Crystal  Symmetry  Functional  Energy of mixing from Mo3WS8 and Mo3WSe8 in the Imm2 structure [meV/atom]
monoclinic Mo3WSe4S4  No. 8  MACE-MPA-0+D3(BJ) (machine-learned potential)  13.71